Calculated properties

AgSbF6 (Fm-3m) | r²SCAN | rigidity modulus: 6.0 GPa | Young's modulus: 16.9 GPa | Poisson ratio: 0.41 | crystal density: 3.54 g/cm³ | bulk modulus of elasticity: 31.1 GPa | universal anisotropy index A^U: 23 [measured: AgSbF6 (KSbF6 type, cubic, Ia-3): density 4.75 g/cm³ (pycnometry)]